Calculated properties

With LDA, we obtain for Y6InBiO2 (Fm-3m) a unit cell volume of 820.0 Å³, a number of formula units Z of 4 and a volume per atom of 20.50 Å³.
With r²SCAN, we obtain for orthorhombic CsBaSr2Ge4 (cesium barium strontium germanide) (Cmm2) a unit cell volume of 2278 Å³ and a number of atoms in the cell of 64.
With r2SCAN+D4, we obtain for triclinic GaSe3S3Br3 (P-1) a conventional cell volume (Z = 2) of 609.6 Å³ and a volume per atom of 30.48 Å³.
With LDA, we obtain for tetragonal ScZn2Ge (scandium zinc germanide) (P4/mmm) a unit cell volume of 61.24 Å³, a number of atoms in the cell of 4 and a volume per atom of 15.31 Å³.
Calculations on cubic Li-Pd-Al compound Li2PdAl (F-43m) with r²SCAN yield a unit cell volume of 223.6 Å³, a number of atoms in the cell of 16 and a volume per atom of 13.98 Å³.
Calculations on tetragonal Hg4Se3S (P-4m2) with r²SCAN yield a unit cell volume of 229.1 Å³, a number of formula units Z of 1 and a volume per atom of 28.64 Å³.
Calculations on orthorhombic Cs6Ni5F16 (cesium nickel fluoride) (Cmce) with r2SCAN+U yield a unit cell volume of 1929 Å³, a number of formula units Z of 4 and a volume per atom of 17.86 Å³.
With r²SCAN, we obtain for monoclinic In3AlN3Sb (Pm) a conventional cell volume of 154.2 Å³ and a number of formula units Z of 1.
Calculations on 3R-MoTe2 (R3m) with r2SCAN+rVV10 yield a volume of the conventional unit cell (hexagonal axes, 9 atoms) of 232.4 Å³.
Calculations on orthorhombic CaVCrB6 (calcium vanadium chromium boride) (Imm2) with PET-OMAD-S (machine-learned potential) yield a volume of the conventional unit cell (18 atoms) of 166.4 Å³.
Calculations on tetragonal AgGa2AsS2 (I-4m2) with r²SCAN yield a unit cell volume of 264.6 Å³, a number of formula units Z of 2 and a volume per atom of 22.05 Å³.
With r²SCAN, we obtain for tetragonal Zr3MoC4 (zirconium molybdenum carbide) (I4/mmm) a unit cell volume (16 atoms) of 196.1 Å³.
With PBEsol, at 300 K with vibrations, on the crystal relaxed again in that, we obtain for perovskite KZnF3 a unit cell volume (5 atoms) of 67.80 Å³.
Calculations on trigonal CdZnSSe (P3m1) with PET-OMat-S (machine-learned potential) yield a volume of the conventional unit cell of 99.51 Å³ and a number of formula units Z of 1.
With r²SCAN, we obtain for tetragonal Na2TlPTe4 (I-42m) a unit-cell volume (Z = 2) of 557.3 Å³.
Calculations on cubic MnS (manganese sulfide) (Fm-3m) with GGA-PBEsol (remark: not the ground state) yield a cell volume (Z = 4) of 121.3 Å³.
With r2SCAN+rVV10, we obtain for orthorhombic YSO (Cmce) a cell volume V of 394.1 Å³ and a number of atoms in the cell of 24.
With vdW-DF2, we obtain for tetragonal CaCoRuSiGe (P4mm) a unit-cell volume of 358.8 Å³ and a number of formula units Z of 4.
With BEEF-vdW, we obtain for monoclinic Mo-Al compound MoAl7 (P2/m) a unit-cell volume (8 atoms) of 127.1 Å³.
Calculations on rock-salt CaSe (Fm-3m) with LDA yield a unit-cell volume of 196.8 Å³ and a number of formula units Z of 4.
Calculations on monoclinic In2SnGeSe4 (P2/m) with SOGGA yield a unit cell volume of 190.6 Å³, a number of formula units Z of 1 and a volume per atom of 23.82 Å³.
With PBE+U, we obtain for orthorhombic Li2CuFeF7 (lithium copper iron fluoride) (Imma) a unit cell volume (Z = 4) of 534.2 Å³.
Calculations on rhombohedral Mn5Co3Sb4 (manganese cobalt antimonide) (R3m) with r²SCAN yield a conventional cell volume (hexagonal axes, 36 atoms) of 615.6 Å³.
Calculations on monoclinic CdHg2Te3 (cadmium mercury telluride) (C2) with MACE-MPA-0 (machine-learned potential) yield a unit-cell volume of 404.4 Å³ and a number of formula units Z of 2.
Calculations on 2H-WSe2 (P63/mmc) with optB86b-vdW yield a unit cell volume of 125.9 Å³ and a number of formula units Z of 2.
Calculations on tetragonal Ti-Ta-Ru compound TiTaRu2 (P4/mmm) with MACE-MPA-0 (machine-learned potential) yield a cell volume of 60.61 Å³ and a number of atoms in the cell of 4.
With optB88-vdW, we obtain for orthorhombic ordered Cu2Cd0.5Hg0.5Br4 (Amm2) a cell volume of 758.9 Å³ and a number of atoms in the cell of 28.
Calculations on monoclinic Sr2MgTeO6 (C2/m) with r²SCAN yield a cell volume V of 248.9 Å³ and a number of atoms in the cell of 20.
Calculations on Pd5Pt2Cu (I4/mmm) with r²SCAN yield a unit cell volume (Z = 2) of 233.6 Å³.
With SOGGA, we obtain for cubic InNiSb (indium nickel antimonide) (F-43m) a conventional cell volume of 233.7 Å³ and a number of atoms in the cell of 12.
Calculations on triclinic SICl (P1) with LDA yield a unit cell volume (6 atoms) of 182.7 Å³.
Calculations on monoclinic ordered In2S1.5SeTe0.5 (Cm) with rev-vdW-DF2 yield a volume of the unit cell (20 atoms) of 509.9 Å³.